DFT results

Q: What does r2SCAN+U give for NiO6Pd2Se (space group C2/c)?
A: The hole mass (along c) is 1.2 m_e, the hole mass (along b) is 1.3 m_e and the hole mass (normal to the bc plane) is 22 m_e.